r2SCAN+D3(BJ) run on hexagonal LiTlO in P6_3mc finished: cell volume V (Z = 2) = 96.84 Å³, volume per atom = 16.14 Å³
r2SCAN+rVV10 run on monoclinic C5H12N2O3 in P2/c finished: volume of the unit cell = 353.3 Å³, number of atoms in the cell = 44
DFT (LDA) run on LaPdIn2 in Fm-3m finished: volume of the unit cell (16 atoms) = 349.7 Å³
DFT (r2SCAN) run on tetragonal Zn5SeTe4 in I-4m2 finished: unit cell volume (20 atoms) = 547.0 Å³
r2SCAN+U run on AgCr3O9 in C2221 finished: unit cell volume (52 atoms) = 786.8 Å³
DFT (r2SCAN) run on hexagonal tricesium arsenide in P6_3cm finished: unit cell volume = 1147 Å³, number of formula units Z = 6
CHGNet 0.3.0 (machine-learned potential) run on trigonal GaAlAsSb in P3m1 finished: unit cell volume = 105.4 Å³, number of atoms in the cell = 4, volume per atom = 26.34 Å³
PET-OMat-S+D3(BJ) (machine-learned potential) run on As2Se3 in C2/m finished: unit cell volume = 464.6 Å³, number of formula units Z = 4, volume per atom = 23.23 Å³
DFT (r2SCAN) run on β-pentalithium aluminate finished: conventional cell volume (20 atoms) = 184.0 Å³, volume per atom = 9.200 Å³
PET-OMat-S (machine-learned potential) run on tetragonal CaNiGe in P4/nmm finished: conventional cell volume = 117.0 Å³, number of atoms in the cell = 6
DFT (r2SCAN) run on tetragonal LaCoGeSi2 in I4mm finished: unit-cell volume = 173.3 Å³, number of formula units Z = 2
DFT (r2SCAN) run on chalcopyrite cadmium silicon diarsenide finished: cell volume V = 382.9 Å³, number of formula units Z = 4, volume per atom = 23.93 Å³